Simulation summary

r²SCAN with HSE06 band edges run on Sr2GeO4 [P2_1/c, monoclinic], point defect F_O, 4e (0.14, 0.17, 0.14) finished: transition level above valence band (+1/-1) = 3.86 eV, transition level below conduction band (+1/-1) = 1.66 eV
HSE06 run on SrIn2Se4 [Fddd], Mn on In's site, site 32h at 0.09 0.0 0.95 finished: transition level above valence band (+1/0) = 0.12 eV, transition level below conduction band (+1/0) = 2.43 eV, transition level above valence band (0/-1) = 0.63 eV, transition level below conduction band (0/-1) = 1.93 eV
r²SCAN with HSE06 band edges run on Si5O(PO4)6 [R-3, rhombohedral], point defect Cl_O, 18f site at (0.06, 0.21, 0.96) (remark: further charges may be stable) finished: transition level above valence band (+1/-1) = 4.36 eV, transition level below conduction band (+1/-1) = 3.49 eV
HSE06 run on Cu2B2SeS3 [C2], Se vacancy finished: transition level above valence band (+2/0) = 0.66 eV, transition level below conduction band (+2/0) = 1.91 eV, transition level above valence band (0/-1) = 1.20 eV, transition level below conduction band (0/-1) = 1.37 eV, transition level above valence band (-1/-2) = 1.95 eV, transition level below conduction band (-1/-2) = 0.62 eV